{"compound": "Cu4Zn3", "space_group": "Immm", "system": "at 5 GPa", "method": "hybrid DFT (HSE06)", "average DOS within approximately ±0.2 eV of the Fermi level [states/eV per atom]": 0.228}
{"compound": "tetragonal Fr2IrF6", "space_group": "No. 139", "method": "hybrid DFT (HSE06)", "theoretical band gap [eV]": 2.14}
{"compound": "triclinic CuIn3Se5", "space_group": "No. 1", "method": "r²SCAN with spin–orbit coupling", "spin-orbit split-off energy [eV]": 0.15, "spin splitting ΔEVB [meV]": 0.00, "valence-band spin-splitting coefficient α [eV Å]": 0.31, "spin splitting of the conduction band [meV]": 0.00, "linear spin-splitting coefficient of the conduction band [eV Å]": 0.16}
{"compound": "monoclinic La3Si2O7Cl3", "space_group": "No. 4", "method": "DFT (r2SCAN)", "Fröhlich coupling constant α for electrons": 18.1, "hole Fröhlich coupling constant": 8.31, "⟨ħω_LO⟩ [meV]": 45}
{"compound": "tetragonal YZr2Ag", "space_group": "No. 99", "method": "DFT (r2SCAN)", "shear modulus μ [GPa]": 37.9, "Young modulus [GPa]": 98.2, "ν": 0.29, "volumetric mass density [g cm⁻³]": 6.65, "modulus of hydrostatic compression [GPa]": 79.4, "AU": 0.71}
{"compound": "trigonal Sn3Se2S", "space_group": "No. 164", "method": "r²SCAN+rVV10", "compression modulus [GPa]": 57}
{"compound": "CsCl-type nickel monoaluminide", "lab value": "C44 113 GPa (β2 (CsCl type), single crystal, 298 K)", "method": "DFT (LDA)", "C33 [GPa]": 244, "C44 [GPa]": 134, "C66 [GPa]": 134}
{"compound": "tetragonal Fr3Ca2I2Br5", "space_group": "No. 139", "method": "r²SCAN+rVV10", "mean Bader atomic volume of francium [Å^3]": 45.0, "mean Bader atomic volume of calcium [Å^3]": 13.5, "mean Bader atomic volume of iodine [Å^3]": 59.8, "mean Bader atomic volume of bromine [Å^3]": 40.3}
{"compound": "ZB gallium arsenide", "system": "complex formed by an As-on-Ga antisite and an As-on-Ga antisite", "method": "hybrid DFT (HSE06)", "metastable E(+/2+) - E_VBM [eV]": 0.73, "metastable E_CBM - E(+/2+) [eV]": 0.62}
{"compound": "Ba(ClO4)2·3H2O", "space_group": "P63/m", "system": "(0001) surface, ending in O over 3 O, from the bulk band edges", "method": "DFT (r2SCAN)", "E_vac − E_CBM [eV]": 1.73}
{"compound": "Sr2ZnTaO6", "space_group": "C2/m", "method": "DFT (r2SCAN)", "electronic density of states N(EF) with SO coupling [per eV per atom]": 0.36}
{"compound": "luzonite Ga0.75Al0.25As", "system": "Mg substituting for Ga", "method": "hybrid DFT (HSE06)", "E(−/0) - E_VBM [eV]": 0.04, "E_CBM - E(−/0) [eV]": 1.62}
{"compound": "cubic Pt3In7", "space_group": "No. 229", "method": "DFT-PBEsol", "heat of formation [eV atom⁻¹]": -0.44}
{"compound": "BeNa2GeS4", "space_group": "I-4", "method": "PET-OMat-S (machine-learned potential)", "heat of formation [eV atom⁻¹]": -0.90}
{"compound": "hexagonal Ir2Al5", "space_group": "No. 194", "method": "DFT (r2SCAN)", "average QTAIM charge of Ir [e]": -4.87, "average QTAIM charge of Al [e]": 1.95}
{"compound": "monoclinic CuSbBO5", "space_group": "No. 15", "method": "DFT (r2SCAN)", "magnetization M [Bohr magnetons per atom]": 0.00}